compound  space group  theory  result
orthorhombic Pt₅Cu₂Ge (platinum copper germanide)  Pbam, no. 55  DFT (r2SCAN)  minimum Pt–Ge interatomic distance 2.52 angstrom; minimum Pt–Cu interatomic distance 2.63 angstrom
orthorhombic intermetallic V₂IrPd₅  Amm2, no. 38  DFT (r2SCAN)  minimum V–Ir interatomic distance 2.65 angstrom; shortest Pd–Pd distance 2.67 angstrom; minimum V–Pd interatomic distance 2.67 angstrom
hexagonal intermetallic CaLa₂Au₆  P6/mmm, no. 191  DFT (r2SCAN)  shortest Au–Au distance 2.72 angstrom; minimum Ca–Au interatomic distance 3.29 angstrom; minimum La–Au interatomic distance 3.30 angstrom
CrRh2Au  P4/mmm  DFT (r2SCAN)  minimum Cr–Rh interatomic distance 2.61 angstrom; shortest Au–Au distance 2.73 angstrom
HfFeGa  Amm2  DFT (r2SCAN)  shortest Fe–Fe distance 2.42 angstrom; minimum Fe–Ga interatomic distance 2.46 angstrom; minimum Hf–Ga interatomic distance 2.89 angstrom; minimum Hf–Fe interatomic distance 2.91 angstrom
orthorhombic KHoZnSe₃ (potassium holmium zinc selenide)  Cmcm, no. 63  r2SCAN+rVV10  minimum Zn–Se interatomic distance 2.42 angstrom; minimum Ho–Se interatomic distance 2.84 angstrom; minimum K–Se interatomic distance 3.31 angstrom
SrAg2ScF8  P-1  DFT (r2SCAN)  minimum Sc–F interatomic distance 2.03 angstrom; minimum Ag–F interatomic distance 2.23 angstrom; minimum Sr–F interatomic distance 2.45 angstrom
tetragonal Sr₁₁Sb₁₀ (strontium antimonide)  I4/mmm, no. 139  r2SCAN+rVV10  shortest Sb–Sb distance 2.94 angstrom; minimum Sr–Sb interatomic distance 3.12 angstrom
HfZrSb  I4/mmm  DFT (r2SCAN)  minimum Hf–Sb interatomic distance 2.89 angstrom; shortest Zr–Zr distance 2.92 angstrom
tetragonal intermetallic YTi₂Ir₃  P4/mmm, no. 123  DFT (r2SCAN)  minimum Ti–Ir interatomic distance 2.59 angstrom; shortest Y–Y distance 3.06 angstrom
tetragonal Ba₂NiZn₃Ge₄ (barium nickel zinc germanide)  P-4m2, no. 115  DFT (r2SCAN)  minimum Ni–Ge interatomic distance 2.53 angstrom; minimum Zn–Ge interatomic distance 2.53 angstrom; minimum Ba–Ni interatomic distance 3.40 angstrom
C21H14BrNO  P-1  r2SCAN+rVV10  minimum C–H interatomic distance 1.08 angstrom; minimum C–N interatomic distance 1.17 angstrom; minimum C–O interatomic distance 1.35 angstrom; shortest C–C distance 1.36 angstrom; minimum C–Br interatomic distance 1.90 angstrom
orthorhombic intermetallic Sc₂RhCuIn₄  Amm2, no. 38  DFT (r2SCAN)  minimum Cu–In interatomic distance 2.65 angstrom; minimum Rh–In interatomic distance 2.69 angstrom; minimum Sc–Rh interatomic distance 2.86 angstrom; minimum Sc–Cu interatomic distance 2.88 angstrom
orthorhombic Rb₅Au₂OCl  Immm, no. 71  r2SCAN+rVV10  minimum Rb–O interatomic distance 2.63 angstrom; minimum Rb–Au interatomic distance 3.38 angstrom; minimum Rb–Cl interatomic distance 3.72 angstrom
tetragonal intermetallic Sc₄AuIn₃  P4/mmm, no. 123  DFT (r2SCAN)  minimum Sc–Au interatomic distance 2.91 angstrom; minimum Sc–In interatomic distance 3.12 angstrom
triclinic NbS₂I₂  P-1, no. 2  r2SCAN+rVV10  shortest S–S distance 2.02 angstrom; minimum Nb–S interatomic distance 2.48 angstrom; minimum Nb–I interatomic distance 2.96 angstrom
MoNi14Al  P4/mmm  DFT (r2SCAN)  shortest Ni–Ni distance 2.46 angstrom; minimum Mo–Ni interatomic distance 2.49 angstrom; minimum Ni–Al interatomic distance 2.49 angstrom
monoclinic intermetallic Sc₂Pd₃Zn₄  C2/m, no. 12  DFT (r2SCAN)  shortest Zn–Zn distance 2.58 angstrom; minimum Sc–Pd interatomic distance 2.69 angstrom; minimum Pd–Zn interatomic distance 2.72 angstrom
monoclinic K₅Hf₂F₁₃ (potassium hafnium fluoride)  C2/m, no. 12  DFT (r2SCAN)  minimum Hf–F interatomic distance 2.04 angstrom; minimum K–F interatomic distance 2.56 angstrom
orthorhombic Ca₃ZnO₄ (calcium zinc oxide)  Cmmm, no. 65  DFT (r2SCAN)  minimum Zn–O interatomic distance 2.26 angstrom; minimum Ca–O interatomic distance 2.33 angstrom
tetragonal intermetallic Y₂NiGa₁₀  I4/mmm, no. 139  DFT (r2SCAN)  shortest Ga–Ga distance 2.38 angstrom; minimum Ni–Ga interatomic distance 2.47 angstrom; minimum Y–Ga interatomic distance 3.13 angstrom
Ag12SnTe7  R-3  r2SCAN+rVV10  minimum Ag–Te interatomic distance 2.74 angstrom; minimum Sn–Te interatomic distance 3.13 angstrom
tetragonal SrMgSi (strontium magnesium silicide)  P4/nmm, no. 129  DFT (r2SCAN)  minimum Mg–Si interatomic distance 2.79 angstrom; minimum Sr–Si interatomic distance 3.34 angstrom
triclinic Eu₂(C₂O₄)(HPO₃)₂·4H₂O  P-1, no. 2  DFT (r2SCAN)  minimum H–O interatomic distance 0.97 angstrom; minimum C–O interatomic distance 1.25 angstrom; minimum H–P interatomic distance 1.40 angstrom; minimum P–O interatomic distance 1.52 angstrom; minimum Eu–O interatomic distance 2.34 angstrom
RbNdHgTe3  Cmcm  r2SCAN+rVV10  minimum Hg–Te interatomic distance 2.80 angstrom; minimum Nd–Te interatomic distance 3.19 angstrom; minimum Rb–Te interatomic distance 3.66 angstrom
CsAu3Se2  P-3m1  r2SCAN+rVV10  minimum Au–Se interatomic distance 2.45 angstrom; minimum Cs–Se interatomic distance 3.74 angstrom
monoclinic C₁₆H₁₆Au₂Cl₄CuN₁₀  C2/m, no. 12  r2SCAN+rVV10  minimum C–H interatomic distance 1.08 angstrom; minimum C–N interatomic distance 1.15 angstrom; minimum Cu–N interatomic distance 1.97 angstrom; minimum Au–C interatomic distance 1.98 angstrom; minimum Au–Cl interatomic distance 2.30 angstrom
rhombohedral Hg₃(BO₃)₂ (mercury(II) orthoborate)  R-3c, no. 167  r2SCAN+rVV10  minimum B–O interatomic distance 1.37 angstrom; minimum Hg–O interatomic distance 2.03 angstrom
tetragonal intermetallic Mo₂Rh₉Pd  P4/mmm, no. 123  DFT (r2SCAN)  minimum Mo–Rh interatomic distance 2.61 angstrom; shortest Rh–Rh distance 2.67 angstrom; minimum Rh–Pd interatomic distance 2.71 angstrom
orthorhombic intermetallic YNiPt  Imma, no. 74  DFT (r2SCAN)  shortest Ni–Ni distance 2.55 angstrom; minimum Ni–Pt interatomic distance 2.61 angstrom; minimum Y–Ni interatomic distance 2.98 angstrom
monoclinic BaNi(SO₄)₂  C2/m, no. 12  r2SCAN+U  minimum S–O interatomic distance 1.45 angstrom; minimum Ni–O interatomic distance 2.01 angstrom; minimum Ba–O interatomic distance 2.74 angstrom
orthorhombic intermetallic Cu₂ZnAl  Pmm2, no. 25  DFT (r2SCAN)  minimum Cu–Al interatomic distance 2.56 angstrom; minimum Cu–Zn interatomic distance 2.57 angstrom